Computed values

Calculations on Na6Ca3Ge3Se2Br16 [P1] (far pair) with r²SCAN0 yield a calculated maximum gap around the Fermi energy of 3.304 eV and a calculated highest occupied to lowest unoccupied eigenvalue gap of 3.304 eV.